| compound | symmetry | theory | DOS at the Fermi level [per eV per atom] |
|---|---|---|---|
| Mg2ZnAl | Pmmm | DFT (r2SCAN) | 0.33 |
| Mg3Ni9GeC2 | P-3m1 | DFT (r2SCAN) | 0.27 |
| Ca3RhGa3 | C2/m | DFT (r2SCAN) | 0.60 |
| Ag3TiBr2F6 | C2/m | DFT (r2SCAN) | 0.41 |
| Fr2Cu3CoF12 | C2/m | r2SCAN+U | 0.063 |
| Rh5Zn | Cmmm | DFT (r2SCAN) | 1.23 |
| HfZr5Ga3 | P63/mcm | DFT (r2SCAN) | 0.90 |
| Y3Pt9GaB2 | P-3m1 | DFT (r2SCAN) | 0.14 |
| Sr5CaMg | P4/mmm | DFT (r2SCAN) | 0.73 |
| Zr4Au3In | P4/mmm | DFT (r2SCAN) | 0.74 |
| V5Mo5Si6 | Amm2 | DFT (r2SCAN) | 0.71 |
| V2Rh9Zn | P4/mmm | DFT (r2SCAN) | 0.74 |
| Sr3In3Ga8 | Immm | DFT (r2SCAN) | 0.31 |
| Mg3Ni2CuIn3 | P-62m | DFT (r2SCAN) | 0.27 |
| MnCo4Ga3 | Pmmm | DFT (r2SCAN) | 0.35 |
| perovskite SrIrO3 | Pnma | DFT (r2SCAN) | 0.40 |
| Sr3Al4 | Cmcm | DFT (r2SCAN) | 0.60 |
| TiTa2Se6 | C2/m | r2SCAN+rVV10 | 0.45 |
| BaSc4O6 | Cmcm | DFT (r2SCAN) | 0.40 |
| LaYIr4Si4 | P4/mmm | DFT (r2SCAN) | 0.35 |
| CaNi4Ir | Cmmm | DFT (r2SCAN) | 0.97 |
| Fe3Ga | I4/mmm | DFT (r2SCAN) | 0.51 |
| PdPtAgZn | P4mm | DFT (r2SCAN) | 0.28 |
| VNi9Si2 | P4/mmm | DFT (r2SCAN) | 0.39 |